First-principles data

Task: estimate the r²SCAN+rVV10 with HSE06 band edges result for P63/mmc Hf(0001) on I-42d CdSiAs2(110) (remark: this method failed a lab check: a barrier's change between two metals on one substrate).
Answer: E_c − E_F at the interface 0.505 eV and E_F − E_v at the interface 0.948 eV

Task: estimate the r²SCAN+rVV10 with HSE06 band edges result for a film of TiSi2 (111) (Fddd) on cubic PbTiO3 (100) (remark: this method failed a lab check: a barrier's change between two metals on one substrate).
Answer: E_c − E_F at the interface 0.23 eV and E_F − E_v at the interface 2.47 eV